DFT results

crystal & symmetry & functional & result \\
\hline
lithium oxide & #225 & PBE+D3(BJ) & unit cell volume 96.11 Å³; number of formula units Z 4 \\
BaLi$_{2}$ & #191 & r²SCAN & cell volume (3 atoms) 115.0 Å³ \\
β′-MgAg & - & PET-OMat-S (machine-learned potential) & unit-cell volume 37.05 Å³; number of atoms in the cell 2 \\
orthorhombic LaInO3 & Pnma & SevenNet-0 (machine-learned potential) & conventional cell volume 289.7 Å³; number of atoms in the cell 20 \\
L12 Pt3Ge & Pm-3m & vdW-DF-cx & unit cell volume 60.81 Å³; number of formula units Z 1 \\
zirconium monotelluride & #225 & SCAN & unit cell volume (Z = 4) 199.9 Å³; volume per atom 24.99 Å³ \\
wurtzite aluminum nitride & #186 & BLYP & conventional cell volume (Z = 2) 43.20 Å³; volume per atom 10.80 Å³ \\
γ-copper(I) iodide & - & GGA-PBEsol & unit cell volume 209.9 Å³; number of formula units Z 4; volume per atom 26.23 Å³ \\
copper(II) chromate & #2 & r2SCAN+U & unit cell volume 149.6 Å³; number of formula units Z 2 \\
ordered PbCd$_{3}$Se$_{2}$Te$_{0.5}$S$_{1.5}$ & #42 & HSE06 & unit-cell volume 1975 Å³; number of atoms in the cell 64 \\
Na2CuAlF7 & Imma & r2SCAN+U & volume of the unit cell 521.0 Å³; number of atoms in the cell 44 \\
In$_{6}$P$_{5}$As & #8 & GFN1-xTB (tight binding) & unit-cell volume (24 atoms) 643.7 Å³ \\
BiSnGeO5 & P1 & r2SCAN+rVV10 & unit cell volume (Z = 8) 801.3 Å³ \\
ZrTi$_{5}$O$_{8}$ & #65 & r²SCAN & unit cell volume 290.8 Å³; number of formula units Z 2; volume per atom 10.38 Å³ \\
BeAlB$_{2}$ & #63 & LDA & unit cell volume (Z = 4) 128.6 Å³; volume per atom 8.040 Å³ \\
Ni$_{2}$In$_{3}$Sb & #42 & r²SCAN & unit cell volume 444.8 Å³; number of atoms in the cell 24; volume per atom 18.53 Å³ \\